Simulation summary

Calculations on Li3MnAl3O7 [R3m] with r2SCAN+U yield a rigidity modulus of 93 GPa and a Young's modulus of 231 GPa.
Calculations on Li₂PaTi₂S₆ [C2/m] with DFT (r2SCAN) yield a Vzz at the Li nucleus of 0.02 ×10²¹ V/m², a Vzz at the Ti nucleus of 0.83 ×10²¹ V/m², an EFG asymmetry parameter η at the Ti site of 0.36, a magnitude of the Ti quadrupole coupling constant of 4.97 MHz and a highest Ti NQR frequency of 1.05 MHz.